Computed values

r²SCAN run on tetragonal Ti2CrIr [P4/mmm] finished: formation energy from the elements = -0.6 eV per atom
HSE run on tetragonal BSi2As [I-42d] finished: formation energy from the elements = -0.1 eV per atom
r2SCAN+rVV10 run on rhombohedral PtSc7Br12 [R-3] finished: formation energy from the elements = -1.8 eV per atom
GGA-PBEsol run on tetragonal Ti4Ru [I4/m] finished: formation energy from the elements = -0.3 eV per atom
r²SCAN run on CaPdAuGe2 [I-4m2] finished: formation energy from the elements = -0.6 eV per atom
r²SCAN run on hexagonal CaZnGe [P63/mmc] finished: formation energy from the elements = -0.6 eV per atom
GGA-PBEsol run on triclinic Au5LaS4 [P-1] finished: formation energy from the elements = -0.5 eV per atom
HSE run on triclinic Ca3Ga4O9 [P-1] finished: formation energy from the elements = -2.4 eV per atom